ZrGeTe₄ (space group Cmc2₁, No. 36) was studied in SCAN, where its unit cell volume (Z = 4) equals 735.8 Å³. Au₂Cs₃Br (space group Immm, No. 71) was studied in r2SCAN meta-GGA, where its unit cell volume equals 582.5 Å³ and its number of formula units Z equals 2. CdCu2O3 (space group I-4m2) was studied in DFT (PBE), where its unit cell volume (Z = 2) equals 153.1 Å³ and its volume per atom equals 12.76 Å³. Within PET-OMAD-S (machine-learned potential), Cd₃B₂Ge₃C₂ (space group P-6m2, No. 187) is found to have a unit cell volume (10 atoms) of 152.5 Å³ and a volume per atom of 15.25 Å³. aluminum diboride (AlB₂) (space group R3m, No. 160) was studied in DFT (PBE), where its unit cell volume (hexagonal axes, 9 atoms) equals 84.78 Å³. aluminum tantalate (AlTaO₄) (space group P-4m2, No. 115) was studied in DFT (PBE), where its unit cell volume (Z = 1) equals 59.90 Å³. Within r2SCAN meta-GGA, Pd₉MnSb₂ (space group P4/mmm, No. 123) is found to have a unit cell volume of 189.4 Å³ and a number of atoms in the cell of 12. L10 MnGa (space group P4/mmm) was studied in DFT (PBE), where its unit cell volume equals 26.98 Å³, its number of atoms in the cell equals 2 and its volume per atom equals 13.49 Å³. HgCdI₄ (space group P-4m2, No. 115) was studied in PBEsol+D3(BJ), where its unit cell volume equals 222.6 Å³ and its number of atoms in the cell equals 6. Y2CuIr (space group P4/mmm) was studied in PET-OMAD-S (machine-learned potential), where its unit cell volume equals 78.41 Å³ and its number of atoms in the cell equals 4. Rh₅Fe₂Si (space group Pbam, No. 55) was studied in MACE-MPA-0 (machine-learned potential), where its unit cell volume (Z = 2) equals 217.9 Å³. Within optB88-vdW, AlVMo (space group I4mm, No. 107) is found to have a unit cell volume (6 atoms) of 89.20 Å³ and a volume per atom of 14.87 Å³.